Calculated properties

Formula & Space group & Theory & Remark & Result \\
\hline
Ag$_2$S$_3$ & No. 43 & r²SCAN+SOC & The undoped crystal's own electrons and holes change the coefficient by 10 μV/K or more up to 10¹⁸ per cm³ at 900 K, and the second set's often at heavier doping and lower temperature too. Those values hang on the gap, and on giving electrons and holes the same relaxation time. r2SCAN usually makes a gap too narrow. HSE06 gives these bands a gap of 1.71 eV & σ/τ (undoped, 600 K) 0.00035 ×10¹⁸ per Ω m s; σ/τ (undoped, 900 K) 0.016 ×10¹⁸ per Ω m s \\
Ti2TeSe6 & C2/m & r²SCAN+SOC & The undoped crystal's own electrons and holes change the coefficient by 10 μV/K or more up to 10¹⁹ per cm³ at 300 K, up to 10²⁰ at 600 K and up to 10²⁰ at 900 K, and the second set's often at heavier doping and lower temperature too. Those values hang on the gap, and on giving electrons and holes the same relaxation time. r2SCAN usually makes a gap too narrow. HSE06 gives these bands a gap of 0.38 eV & σ/τ in the direction of maximum conductivity at zero doping and T = 300 K 1.3 ×10¹⁸ per Ω m s; σ/τ in the direction of maximum conductivity at zero doping and T = 600 K 5.0 ×10¹⁸ per Ω m s; σ/τ in the direction of maximum conductivity at zero doping and T = 900 K 10 ×10¹⁸ per Ω m s; σ$_2$/τ (undoped, 300 K) 0.80 ×10¹⁸ per Ω m s; σ$_2$/τ (undoped, 600 K) 3.5 ×10¹⁸ per Ω m s; σ$_2$/τ (undoped, 900 K) 7.8 ×10¹⁸ per Ω m s \\
beta-LiAsSe$_2$ & - & r²SCAN+SOC & The undoped crystal's own electrons and holes change the coefficient by 10 μV/K or more up to 10¹⁹ per cm³ at 900 K, and the second set's often at heavier doping and lower temperature too. Those values, of which some even have their sign reversed, hang on the gap, and on giving electrons and holes the same relaxation time. r2SCAN usually makes a gap too narrow. HSE06 gives these bands a gap of 1.21 eV & σ/τ in the direction of maximum conductivity at zero doping and T = 600 K 0.0058 ×10¹⁸ per Ω m s; σ/τ in the direction of maximum conductivity at zero doping and T = 900 K 0.20 ×10¹⁸ per Ω m s; σ$_2$/τ (undoped, 600 K) 0.0013 ×10¹⁸ per Ω m s; σ$_2$/τ (undoped, 900 K) 0.042 ×10¹⁸ per Ω m s; σ$_3$/τ (undoped, 600 K) 0.00045 ×10¹⁸ per Ω m s; σ$_3$/τ (undoped, 900 K) 0.012 ×10¹⁸ per Ω m s \\
YCuMgTe$_3$ & No. 11 & HSE06+SOC & - & σ/τ (undoped, 600 K) 0.00082 ×10¹⁸ per Ω m s; σ/τ (undoped, 900 K) 0.025 ×10¹⁸ per Ω m s \\
CuNb3O8 & P21/c & HSE06+SOC & - & σ/τ in the direction of maximum conductivity at zero doping and T = 900 K 0.00019 ×10¹⁸ per Ω m s \\
YSiTe$_3$ & No. 162 & r²SCAN+SOC & The undoped crystal's own electrons and holes change the coefficient by 10 μV/K or more up to 10¹⁸ per cm³ at 900 K, and the second set's often at heavier doping and lower temperature too. Those values hang on the gap, and on giving electrons and holes the same relaxation time. r2SCAN usually makes a gap too narrow. HSE06 gives these bands a gap of 1.21 eV & σ/τ (undoped, 600 K) 0.0013 ×10¹⁸ per Ω m s; σ/τ (undoped, 900 K) 0.044 ×10¹⁸ per Ω m s \\
Fe3C-type Pt$_3$Si & - & r²SCAN+SOC & The undoped crystal's own electrons and holes change the coefficient by 10 μV/K or more up to 10²¹ per cm³ at 300 K, up to 10²¹ at 600 K and up to 10²¹ at 900 K, and the second set's often at heavier doping and lower temperature too. Those values hang on the overlap, and on giving electrons and holes the same relaxation time & σ$_{cc}$/τ at zero doping and T = 300 K 110 ×10¹⁸ per Ω m s; σ$_{cc}$/τ at zero doping and T = 600 K 120 ×10¹⁸ per Ω m s; σ$_{cc}$/τ at zero doping and T = 900 K 130 ×10¹⁸ per Ω m s \\
ordered GeSe$_{0.75}$S$_{0.25}$ & No. 31 & r²SCAN+SOC & The undoped crystal's own electrons and holes change the coefficient by 10 μV/K or more up to 10¹⁸ per cm³ at 900 K, and the second set's often at heavier doping and lower temperature too. Those values hang on the gap, and on giving electrons and holes the same relaxation time. r2SCAN usually makes a gap too narrow. HSE06 gives these bands a gap of 1.11 eV & σ/τ (undoped, 600 K) 0.0016 ×10¹⁸ per Ω m s; σ/τ (undoped, 900 K) 0.063 ×10¹⁸ per Ω m s \\
ThRh$_2$B$_2$C & No. 139 & r²SCAN+SOC & The undoped crystal's own electrons and holes change the coefficient by 10 μV/K or more up to 10²¹ per cm³ at 300 K, up to 10²¹ at 600 K and up to 10²¹ at 900 K, and the second set's often at heavier doping and lower temperature too. Those values, of which some even have their sign reversed, hang on the overlap, and on giving electrons and holes the same relaxation time. r2SCAN can close a real gap & undoped electrical conductivity over relaxation time along the a axis at 300 K 340 ×10¹⁸ per Ω m s; undoped electrical conductivity over relaxation time along the a axis at 600 K 350 ×10¹⁸ per Ω m s; undoped electrical conductivity over relaxation time along the a axis at 900 K 350 ×10¹⁸ per Ω m s; σ$_{cc}$/τ at zero doping and T = 300 K 460 ×10¹⁸ per Ω m s; σ$_{cc}$/τ at zero doping and T = 600 K 460 ×10¹⁸ per Ω m s; σ$_{cc}$/τ at zero doping and T = 900 K 460 ×10¹⁸ per Ω m s \\
AuGeP & No. 5 & r²SCAN+SOC & The undoped crystal's own electrons and holes change the coefficient by 10 μV/K or more up to 10¹⁸ per cm³ at 600 K and up to 10¹⁹ at 900 K, and the second set's often at heavier doping and lower temperature too. Those values hang on the gap, and on giving electrons and holes the same relaxation time. r2SCAN usually makes a gap too narrow. HSE06 gives these bands a gap of 0.57 eV & σ/τ (undoped, 300 K) 0.0011 ×10¹⁸ per Ω m s; σ/τ (undoped, 600 K) 0.15 ×10¹⁸ per Ω m s; σ/τ (undoped, 900 K) 1.1 ×10¹⁸ per Ω m s \\
Ge$_3$AsP$_2$ & No. 12 & HSE06+SOC & - & σ/τ in the direction of maximum conductivity at zero doping and T = 600 K 0.00035 ×10¹⁸ per Ω m s; σ/τ in the direction of maximum conductivity at zero doping and T = 900 K 0.023 ×10¹⁸ per Ω m s; σ$_2$/τ (undoped, 600 K) 0.00021 ×10¹⁸ per Ω m s; σ$_2$/τ (undoped, 900 K) 0.015 ×10¹⁸ per Ω m s; σ$_3$/τ (undoped, 600 K) 0.00015 ×10¹⁸ per Ω m s; σ$_3$/τ (undoped, 900 K) 0.0082 ×10¹⁸ per Ω m s \\
Ag$_2$HgGeTe$_3$Se & No. 8 & r²SCAN+SOC & The undoped crystal's own electrons and holes change the coefficient by 10 μV/K or more up to 10¹⁸ per cm³ at 300 K, up to 10¹⁹ at 600 K and up to 10²⁰ at 900 K, and the second set's often at heavier doping and lower temperature too. Those values, of which some even have their sign reversed, hang on the gap, and on giving electrons and holes the same relaxation time. r2SCAN usually makes a gap too narrow. HSE06 gives these bands a gap of 0.38 eV & σ$_3$/τ (undoped, 300 K) 0.12 ×10¹⁸ per Ω m s; σ$_3$/τ (undoped, 600 K) 0.91 ×10¹⁸ per Ω m s; σ$_3$/τ (undoped, 900 K) 2.6 ×10¹⁸ per Ω m s \\
ordered Cd$_{0.5}$Zn$_{0.5}$Se & No. 156 & HSE06+SOC & - & undoped electrical conductivity over relaxation time along the a axis at 900 K 0.00016 ×10¹⁸ per Ω m s; σ$_{cc}$/τ at zero doping and T = 900 K 0.00016 ×10¹⁸ per Ω m s \\
BaLa$_2$ZnS$_5$ & No. 140 & r²SCAN+SOC & - & σ/τ (undoped, 900 K) 5.7e-05 ×10¹⁸ per Ω m s \\
BaSi$_7$P$_{10}$ & No. 1 & r²SCAN+SOC & The undoped crystal's own electrons and holes change the coefficient by 10 μV/K or more up to 10¹⁸ per cm³ at 900 K, and the second set's often at heavier doping and lower temperature too. Those values hang on the gap, and on giving electrons and holes the same relaxation time. r2SCAN usually makes a gap too narrow. HSE06 gives these bands a gap of 1.38 eV & σ/τ (undoped, 600 K) 0.00049 ×10¹⁸ per Ω m s; σ/τ (undoped, 900 K) 0.024 ×10¹⁸ per Ω m s \\
molybdenum ditelluride (MoTe$_2$) & No. 187 & HSE06+SOC & - & σ/τ (undoped, 600 K) 5.9e-05 ×10¹⁸ per Ω m s; σ/τ (undoped, 900 K) 0.0060 ×10¹⁸ per Ω m s \\